First-principles data

compound, symmetry, functional, result
Cu4O4Zr, #1, DFT-r2SCAN, volume of the unit cell (Z = 8) 795.6 Å³
ordered TiS1.5Se0.5, #156, rev-vdW-DF2, volume of the unit cell 116.5 Å³; number of atoms in the cell 6
Bi2F3H3O3, #174, DFT-r2SCAN, volume of the unit cell (11 atoms) 127.7 Å³
Ba2MnO6Te, #225, r²SCAN+U+rVV10, volume of the unit cell 551.2 Å³; number of atoms in the cell 40
NbO6ScSr2, #12, DFT-r2SCAN, volume of the unit cell (20 atoms) 262.2 Å³
BiFe, #194, DFT-r2SCAN, volume of the unit cell (Z = 2) 85.48 Å³; volume per atom 21.37 Å³
Dy2Fe14Al3, R-3m, DFT-r2SCAN, volume of the unit cell (hexagonal axes) 803.1 Å³; number of atoms in the cell 57
La2Pd2Tl, #127, DFT-r2SCAN, volume of the unit cell 250.8 Å³; number of formula units Z 2; volume per atom 25.08 Å³
Bi2Se4Sn, #166, r²SCAN+rVV10, "volume of the unit cell (hexagonal axes, 21 atoms) 597.2 Å³"
As2Ga3InSb2, #38, DFT-r2SCAN, volume of the unit cell 435.6 Å³; number of formula units Z 2
La2YCoBi, P4/mmm, r²SCAN+rVV10, volume of the unit cell 141.7 Å³; number of atoms in the cell 5; volume per atom 28.34 Å³
zinc-blende HgSe, #216, PET-OMat-S (machine-learned potential), volume of the unit cell (Z = 4) 246.5 Å³; volume per atom 30.82 Å³
AsCu3S4, #215, PET-OMat-S (machine-learned potential), volume of the unit cell 149.5 Å³; number of formula units Z 1
K4AuBr2Cl, P2/m, PET-OMAD-S (machine-learned potential), volume of the unit cell 275.1 Å³; number of formula units Z 1; volume per atom 34.39 Å³
FeSeTe, #31, PET-OMat-S (machine-learned potential), volume of the unit cell 113.4 Å³; number of atoms in the cell 6; volume per atom 18.90 Å³
AlLi3S3, #9, r²SCAN+rVV10, volume of the unit cell (28 atoms) 497.0 Å³; volume per atom 17.75 Å³
HKRb2Te, #123, PET-OMat-S (machine-learned potential), volume of the unit cell 174.1 Å³; number of atoms in the cell 5
triclinic MoO4Zn, -, DFT-HSE06, volume of the unit cell (Z = 6) 527.0 Å³; volume per atom 14.64 Å³
Au4LaPd, #216, DFT-r2SCAN, volume of the unit cell (24 atoms) 479.3 Å³
Ga26N21O3, #6, DFT-r2SCAN, volume of the unit cell 600.5 Å³; number of formula units Z 1
SSeW, #164, PET-OMat-S+D3(BJ) (machine-learned potential), volume of the unit cell 225.3 Å³; number of atoms in the cell 12
GdMg2, Fd-3m, PET-OMat-S (machine-learned potential), volume of the unit cell (24 atoms) 640.7 Å³
Ni5SbSn, #123, DFT-r2SCAN, volume of the unit cell (Z = 1) 97.21 Å³
Ta5V3W2Ru2, I4mm, PET-OMat-S (machine-learned potential), volume of the unit cell 382.3 Å³; number of atoms in the cell 24; volume per atom 15.93 Å³
PbCd4S3Se2, I4mm, DFT-r2SCAN, volume of the unit cell 457.1 Å³; number of atoms in the cell 20; volume per atom 22.85 Å³
TeO, P42/mnm, r²SCAN+rVV10, volume of the unit cell 393.3 Å³; number of atoms in the cell 16
CdCu4Sc, #216, r²SCAN-L, volume of the unit cell (Z = 4) 349.3 Å³
Co2LaSi2Zr, #164, HSE12s+SOC, volume of the unit cell (Z = 1) 110.2 Å³
Cl6Cs2LuRb, #225, DFT-r2SCAN, volume of the unit cell (Z = 4) 1451 Å³
TiAuGa, F-43m, r²SCAN-L, volume of the unit cell (Z = 4) 224.1 Å³
ordered W0.5Mo0.5Si2, #12, MACE-MPA-0 (machine-learned potential), volume of the unit cell (12 atoms) 162.4 Å³
Rh2Sc7Se2, #44, DFT-PBEsol, volume of the unit cell 430.8 Å³; number of atoms in the cell 22